Simulation summary

Q: What does r2SCAN+rVV10, from the Fermi surface give for Li3AgGe (space group R3m, rhombohedral)?
A: The average plasma frequency is 5.30 eV.

Q: What does r2SCAN+rVV10, from the Fermi surface give for Th4Si3S (space group I4/mmm)?
A: The average plasma frequency is 3.35 eV.

Q: What does r2SCAN+rVV10, from the Fermi surface give for IrBi2 (space group Pnnm)?
A: The average plasma frequency is 3.98 eV.

Q: What does r2SCAN, from the Fermi surface give for Ti2NS2 (space group P-3m1, trigonal)?
A: The average plasma frequency is 3.95 eV.